formula	space group	case	method	electronic heat capacity coefficient [mJ/(mol K²)]
VZrS2	No. 51	-	PBEsol+DMFT	28.128
Al3CuFe2	-	thin (110)-oriented layer, around 8 angstroms thick, outermost copper swapped out for silver	PBEsol+DMFT	39.702
Mo2Si	No. 140	-	PBEsol+DMFT	6.030
PdCoLa4N4	No. 65	-	PBEsol+DMFT	100.0
NiCu2Mo	No. 123	-	PBEsol+DMFT	20.972
Ta2NiSe6	No. 12	-	PBEsol+DMFT	4.464
NiCo3Ir	No. 160	-	PBEsol+DMFT	60.15
NiSc2As	No. 38	(001) in-plane biaxial strain of -3%	PBEsol+DMFT	5.480